Simulation summary

At the r²SCAN+rVV10 shifted to the HSE06 gap level, GaInS3 (Cmc21) shows a direct optical absorption onset E_onset at 1 μm⁻¹ of 2.98 eV, a calculated absorption edge offset above Eg of 0.21 eV, a direct optical absorption onset E_onset at 10 μm⁻¹ of 3.73 eV, a direct optical absorption coefficient α at λ = 589 nm of 0.00 per μm and a maximum theoretical PV efficiency for a 0.5-micrometer-thick absorber (direct absorption only) of 4.4 %.
At the r²SCAN+rVV10 shifted to the HSE06 gap level, Cs4OBrF (P21/m) shows a direct optical absorption onset E_onset at 1 μm⁻¹ of 3.12 eV, a calculated absorption edge offset above Eg of 0.35 eV, a direct optical absorption onset E_onset at 10 μm⁻¹ of 4.00 eV, a direct optical absorption coefficient α at λ = 589 nm of 0.00 per μm and a maximum theoretical PV efficiency for a 0.5-micrometer-thick absorber (direct absorption only) of 3.5 %.
At the r²SCAN shifted to the HSE06 gap level, Cs2PbTe2O6 (R-3m) shows a direct optical absorption onset E_onset at 1 μm⁻¹ of 4.21 eV, a calculated absorption edge offset above Eg of 0.32 eV, a direct optical absorption onset E_onset at 10 μm⁻¹ of 4.61 eV, a direct optical absorption coefficient α at λ = 589 nm of 0.00 per μm and a maximum theoretical PV efficiency for a 0.5-micrometer-thick absorber (direct absorption only) of 0.0 %.
According to r²SCAN+U shifted to the HSE06 gap, Na2NiCrF7 (Imma) has a direct optical absorption onset E_onset at 1 μm⁻¹ of 5.67 eV, a calculated absorption edge offset above Eg of 0.26 eV, a direct optical absorption onset E_onset at 10 μm⁻¹ of 7.78 eV, a direct optical absorption coefficient α at λ = 589 nm of 0.00 per μm and a maximum theoretical PV efficiency for a 0.5-micrometer-thick absorber (direct absorption only) of 0.0 %.
According to r²SCAN+U shifted to the HSE06 gap, MnSO4 (Pnma) has a direct optical absorption onset E_onset at 1 μm⁻¹ of 6.26 eV, a calculated absorption edge offset above Eg of 0.46 eV, a direct optical absorption onset E_onset at 10 μm⁻¹ of 7.00 eV, a direct optical absorption coefficient α at λ = 589 nm of 0.00 per μm and a maximum theoretical PV efficiency for a 0.5-micrometer-thick absorber (direct absorption only) of 0.0 %.
At the r²SCAN+rVV10 shifted to the HSE06 gap level, C26H24Cd2N6O14 (P-1) shows a direct optical absorption onset E_onset at 1 μm⁻¹ of 3.17 eV, a calculated absorption edge offset above Eg of 0.03 eV, a direct optical absorption onset E_onset at 10 μm⁻¹ of 4.13 eV, a direct optical absorption coefficient α at λ = 589 nm of 0.00 per μm and a maximum theoretical PV efficiency for a 0.5-micrometer-thick absorber (direct absorption only) of 2.1 %.
According to r²SCAN+rVV10 shifted to the HSE06 gap, PbPF7 (P-1) has a direct optical absorption onset E_onset at 1 μm⁻¹ of 7.39 eV, a calculated absorption edge offset above Eg of 0.18 eV, a direct optical absorption onset E_onset at 10 μm⁻¹ of 7.73 eV, a direct optical absorption coefficient α at λ = 589 nm of 0.00 per μm and a maximum theoretical PV efficiency for a 0.5-micrometer-thick absorber (direct absorption only) of 0.0 %.
At the r²SCAN+rVV10 shifted to the HSE06 gap level, ZnAg2Br4 (I-42m) shows a direct optical absorption onset E_onset at 1 μm⁻¹ of 3.27 eV, a calculated absorption edge offset above Eg of 0.03 eV, a direct optical absorption onset E_onset at 10 μm⁻¹ of 4.82 eV, a direct optical absorption coefficient α at λ = 589 nm of 0.00 per μm and a maximum theoretical PV efficiency for a 0.5-micrometer-thick absorber (direct absorption only) of 2.3 %.